Crystal  Symmetry  Method  Result
ordered Ge0.75Si0.25  P3m1, #156  DFT-PBEsol  conventional cell volume (12 atoms) 266.0 Å³; volume per atom 22.17 Å³
PbSiC2  P3m1  DFT-PBEsol  conventional cell volume (4 atoms) 55.79 Å³
Ag3VTe4  P-43m, #215  LAK  conventional cell volume 286.6 Å³; number of formula units Z 1; volume per atom 35.82 Å³
GeSi8C  R3m, #160  r²SCAN+SOC  conventional cell volume (hexagonal axes) 552.8 Å³; number of atoms in the cell 30
TaNbC2  P2/m, #10  PET-OMAD-S (machine-learned potential)  conventional cell volume 43.93 Å³; number of formula units Z 1
TiMoCr2  Fm-3m  revPBE  conventional cell volume (Z = 4) 221.4 Å³
MgCdSe2  P4/mmm  DFT-HSE06  conventional cell volume (4 atoms) 87.49 Å³
SnPb3C2Ge2  Pmm2, #25  DFT-HSE06  conventional cell volume (8 atoms) 191.4 Å³; volume per atom 23.93 Å³